monoclinic Ni3PtFe in Cm was studied in PBEsol+DMFT, where its largest lasting moment of a d shell in the paramagnet equals 2.375 μB and its largest instantaneous moment of a d shell equals 2.680 μB.
Within DFT-r2SCAN, hexagonal Sn2AlHf6 in P-62m is found to have a permittivity at 633 nm (ε1) of -1.1 and a permittivity at 633 nm (ε2) of 26.
trigonal ZnCu2O4 in P3m1 was studied in DFT-r2SCAN, where its states at the Fermi level per eV per atom of its element (Cu 3d) equals 0.36, its states at the Fermi level per eV per atom of its element (Zn 3d) equals 0.11 and its states at the Fermi level per eV per atom of its element (O 2p) equals 0.39.
The Y(Cd) defect in rhombohedral In4CdAs4S in R3m (in the growth that favours it most) was studied in r2SCAN+rVV10 with HSE06 band edges, where its formation energy with Fermi level at valence band top (charge +1) equals 0.77 eV and its formation energy with Fermi level at valence band top (charge 0) equals 1.24 eV.
triclinic C10H8F2O2 in P-1 was studied in r2SCAN+rVV10, where its electrons per atom (filled shells, F 2p) equals 5.3 and its band centre from the valence band top (filled shells, F 2p) equals -5.25 eV.
tetragonal LaSCl (lanthanum sulfochloride) in P4/nmm was studied in r2SCAN+rVV10, where its field gradient Vzz (La) equals 3.39 ×10²¹ V/m², its field gradient's asymmetry (La) equals 0.00, its quadrupole coupling size (La) equals 16.9 MHz, its highest NQR line (La) equals 3.62 MHz, its field gradient Vzz (S) equals -0.33 ×10²¹ V/m² and its field gradient's asymmetry (S) equals 0.00.
monoclinic Ti4C2ON in P2/m was studied in DFT-r2SCAN, where its resistivity times mean free path along worst axis equals 14.5 ×10⁻¹⁶ Ω m².
Within DFT-r2SCAN, monoclinic CsEuC2O6 in C2/c is found to have an energy of formation of -2.13 eV per atom.
monoclinic SnCu2Te3 in Cm was studied in r2SCAN+SOC, where its density of states within about 0.4 eV of the Fermi level equals 0.173 states/eV per atom.
tetragonal Ir2MoIn in P4/mmm was studied in PET-MAD-S 1.6 (machine-learned potential), where its bulk modulus equals 208 GPa.
tetragonal GaInAg2Te4 in I-42m (at 300 K) was studied in r2SCAN+rVV10, where its frequency below which heat is carried in 100 nm grains (50%) equals 36 cm-1 and its frequency below which heat is carried in 100 nm grains (90%) equals 80 cm-1.
tetragonal Al8Cr4La in I4/mmm was studied in DFT-r2SCAN, where its percent change of axes for 1 percent of volume (a) equals 0.31 and its percent change of axes for 1 percent of volume (c) equals 0.38.
Within DFT-HSE06, SbPF6 in Pm is found to have a calculated band gap of 6.16 eV.
Within r2SCAN+rVV10, monoclinic CeLiCsSe3 in P21/m is found to have an energy of formation of -1.70 eV per atom.
A dilute solid solution of arsenic in monoclinic PdNiSi2 in P21/m was studied in DFT-r2SCAN (remark: it replaces Si), where its heat of solution at saturation equals 0.65 eV and its change of volume equals 4.1 Å³ per solute atom.
Within DFT-r2SCAN, tetragonal HgMgSi2P4 in I-4 is found to have an energy of formation of -0.33 eV per atom.
Within DFT-r2SCAN, V2CrNi in P4/mmm is found to have a magnetisation of 0.41 T and a spin polarisation at Fermi level of 42 %.
Within r2SCAN+U+rVV10, triclinic C12H24Ba2Cl2N4NiO18 in P-1 is found to have a quadrupole coupling size (Ni) of 15.4 MHz, a highest NQR line (Ni) of 8.82 MHz, a field gradient Vzz (Cl) of -4.02 ×10²¹ V/m², a field gradient's asymmetry (Cl) of 0.48, a quadrupole coupling size (Cl) of 7.94 MHz and a highest NQR line (Cl) of 4.12 MHz.
Within r2SCAN+rVV10 with HSE06 band edges, the Br(Se) defect in triclinic TeSe in P1 (site 1a at 0.5 0.23 0.68) (remark: further charges may be stable) is found to have a zero phonon line (hole capture at charge 0) of 0.73 eV, a relaxation energy (hole capture at charge 0) of 0.35 eV, a mean phonon energy (hole capture at charge 0) of 10 meV, a lower bound on the Huang Rhys factor (hole capture at charge 0) of 36.1, a classical barrier to nonradiative capture (hole capture at charge 0) of 0.10 eV and an emission peak if radiative (hole capture at charge 0) of 0.38 eV.
CoPtCu5 in Cm (+2% biaxial strain in the (001) plane) was studied in DFT-PBEsol, where its lattice constant a equals 11.17 Å, its lattice constant b equals 2.663 Å, its lattice constant c equals 6.162 Å, its density equals 11.18 g/cm³, its mean distance to the nearest neighbour equals 2.473 Å and its shortest distance from Pt to its first shell of neighbours equals 2.516 Å.
Na3ScF7 in Cm was studied in DFT-r2SCAN, where its magnetisation equals 0.083 T and its spin polarisation at Fermi level equals -100 %.
orthorhombic Al4SbP3 in Amm2 was studied in DFT-HSE06, where its calculated band gap equals 0.98 eV.
Within DFT-HSE06, the S(C)–P(Si) complex in 4H-carborundum (remark: shallow levels aren't counted) is found to have a highest stable charge of 3 e and a lowest stable charge of 1 e.
Within HSE06+SOC, tetragonal SnIn2ZnP4 in I-42m is found to have a undoped Seebeck coefficient (900 K) of -443 μV/K.